First-principles data

LDA gives Ti$_{2}$Rh$_{2}$Co$_{2}$ZnAl (Fmm2) (remark: doubtful: it includes the strain energy of another functional's geometry) an energy relative to the P$\bar{4}$m2 ordering with 100% unlike pairs of 55.02 meV per atom.